DFT results

Calculations on the (100) surface of Ru5Rh (C2/m) (14.1 Å film) with HSE06 yield a mean density of states in a window of roughly ±0.2 eV centred on EF of 0.797 states/eV per atom.

Calculations on a monoclinic calcium copper germanide Ca2CuGe2(0 1 0) slab (C2/m) (d_slab = 6.5 Å) with HSE06 yield a mean density of states in a window of roughly ±0.2 eV centred on EF of 0.520 states/eV per atom.

With WC, we obtain for tetragonal intermetallic Hf2GaBi3 (P-4m2) (ε_biax = -4.5% in the (001) plane) a mean density of states in a window of roughly ±0.2 eV centred on EF of 0.377 states/eV per atom, a strain-induced change in total energy of 58.82 meV/atom and a mean biaxial stress (tension positive) of -9.799 GPa.

Calculations on BaSrCo2Ga2Sn4 (Amm2) with PBEsol yield a mean density of states in a window of roughly ±0.2 eV centred on EF of 0.664 states/eV per atom, a Voigt–Reuss–Hill shear modulus of 30.13 GPa, a Hill Young's modulus EH of 78.61 GPa, a VRH Poisson's ratio of 0.305, a polycrystalline longitudinal elastic wave velocity vl of 3.903 km s⁻¹ and a polycrystalline shear wave velocity of 2.069 km s⁻¹.

With HSE06, we obtain for tetragonal intermetallic BaCaCu (P4/nmm) a mean density of states in a window of roughly ±0.2 eV centred on EF of 0.771 states/eV per atom.

With HSE06+D3(BJ), we obtain for 1T-ZrTe2 (P-3m1) (-1% uniaxial strain along [11-20]) a mean density of states in a window of roughly ±0.2 eV centred on EF of 0.148 states/eV per atom.

With r2SCAN, we obtain for tetragonal palladium nickel aluminum phosphide PdNi4AlP (P4/mmm) a mean density of states in a window of roughly ±0.2 eV centred on EF of 0.172 states/eV per atom.

Calculations on cubic intermetallic W3Ir (Pm-3n) with LDA yield a mean density of states in a window of roughly ±0.2 eV centred on EF of 0.987 states/eV per atom.

Calculations on TaHf3C4 (Pm-3m) with LDA yield a mean density of states in a window of roughly ±0.2 eV centred on EF of 0.197 states/eV per atom.

With PBEsol, we obtain for orthorhombic intermetallic TiFe2Co2Au (Imm2) (ε_biax = +1% in the (001) plane) (remark: doubtful) a mean density of states in a window of roughly ±0.2 eV centred on EF of 0.789 states/eV per atom, a spin polarisation near the Fermi level of -36.25 %, a max. atomic spin moment ms of 2.168 μ_B, a strain-induced change in total energy of 2.437 meV/atom and a mean biaxial stress (tension positive) of 3.138 GPa.

Calculations on monoclinic Ag2BaGeSSe3 (Cm) with PBEsol yield a mean density of states in a window of roughly ±0.2 eV centred on EF of 0.011 states/eV per atom.

Calculations on monoclinic intermetallic Ag6Cu (C2/m) with r2SCAN (remark: doubtful) yield a mean density of states in a window of roughly ±0.2 eV centred on EF of 0.240 states/eV per atom.

Calculations on SrRuP (P4/nmm) with AM05 yield a mean density of states in a window of roughly ±0.2 eV centred on EF of 0.557 states/eV per atom.

Calculations on orthorhombic intermetallic Nb5Cr (Cmmm) (10 GPa) with HISS yield a mean density of states in a window of roughly ±0.2 eV centred on EF of 0.853 states/eV per atom.

With MS-B86bl, we obtain for trigonal titanium manganese telluride TiMnTe4 (P-3m1) a mean density of states in a window of roughly ±0.2 eV centred on EF of 0.496 states/eV per atom, a spin polarisation near the Fermi level of 45.64 % and a max. atomic spin moment ms of 3.366 μ_B.

With HSE06, we obtain for TaCo2P2 (P-3m1) (on the lattice of ZrCo2P2) a mean density of states in a window of roughly ±0.2 eV centred on EF of 0.396 states/eV per atom.

Calculations on a (001) film of LaPdIn2 (about 11 Å thick, with Zn for the outermost In) with PBEsol yield a mean density of states in a window of roughly ±0.2 eV centred on EF of 0.716 states/eV per atom.

With r2SCAN, we obtain for epsilon-Co3N (NM calculation) a mean density of states in a window of roughly ±0.2 eV centred on EF of 1.662 states/eV per atom and a ΔE vs. the FM-initialized calculation of 157.7 meV per Co atom.

Calculations on Zr4Zn2S (C2/m) with vdW-DF3-opt2 yield a mean density of states in a window of roughly ±0.2 eV centred on EF of 0.933 states/eV per atom.

With TM, we obtain for HfIr2Ga (I4/mmm) (-1.6% biaxial strain in the (001) plane) a mean density of states in a window of roughly ±0.2 eV centred on EF of 0.259 states/eV per atom and an average band velocity magnitude at EF of 8.376 10⁵ m/s.

With HSE06+D3(BJ), we obtain for monoclinic titanium molybdenum rhenium sulfide TiMoReS6 (Cm) a mean density of states in a window of roughly ±0.2 eV centred on EF of 0.109 states/eV per atom.

Calculations on orthorhombic intermetallic MoNi2 (Cmcm) with OFR2 yield a mean density of states in a window of roughly ±0.2 eV centred on EF of 0.829 states/eV per atom.

Calculations on WCoCu (Imm2) with HSE06 yield a mean density of states in a window of roughly ±0.2 eV centred on EF of 0.413 states/eV per atom and an average band velocity magnitude at EF of 5.585 10⁵ m/s.

Calculations on Ti2NbAl3 (P-6m2) with r2SCAN yield a mean density of states in a window of roughly ±0.2 eV centred on EF of 0.995 states/eV per atom, a direction-averaged Drude plasma frequency of 4.491 eV, a basal-plane Drude plasma energy ħω_p of 5.216 eV, a bare c-axis plasma frequency ωp,c of 2.470 eV, a ρ0λ averaged over transport directions of 9.293 10⁻¹⁶ Ω m² and a bulk resistivity × MFP, basal plane of 7.230 10⁻¹⁶ Ω m².

With PBEsol, we obtain for HfV5Sn2 (P-4m2) a mean density of states in a window of roughly ±0.2 eV centred on EF of 1.250 states/eV per atom.

Calculations on orthorhombic As3In4N (Amm2) with MS2 yield a mean density of states in a window of roughly ±0.2 eV centred on EF of 0.146 states/eV per atom.

Calculations on Ca2RhGeSn (C2/m) with r2SCAN+D3(BJ) yield a mean density of states in a window of roughly ±0.2 eV centred on EF of 0.394 states/eV per atom.

With MS0, we obtain for Mo8Ir (I4/mmm) a mean density of states in a window of roughly ±0.2 eV centred on EF of 0.928 states/eV per atom.

Calculations on rhombohedral CNi3 (ε_biax = +2% in the (10-10) plane) with HSEsol yield a mean density of states in a window of roughly ±0.2 eV centred on EF of 0.366 states/eV per atom, a strain-induced change in total energy of 5.928 meV/atom and a mean biaxial stress (tension positive) of 5.300 GPa.

Calculations on MgRuSn (Pmmm) (on the lattice of MgRuGa) with r2SCAN+SOC yield a mean density of states in a window of roughly ±0.2 eV centred on EF of 0.367 states/eV per atom.

Calculations on rhombohedral intermetallic Zr2Co3Ni (R-3m) (ε_biax = -0.75% in the (10-10) plane) with r2SCAN+SOC yield a mean density of states in a window of roughly ±0.2 eV centred on EF of 1.202 states/eV per atom.

Calculations on an orthorhombic scandium rhodium germanide Sc6Rh5Ge(0 0 1) slab (Immm) (d_slab = 13.7 Å) with HSE03 yield a mean density of states in a window of roughly ±0.2 eV centred on EF of 0.450 states/eV per atom.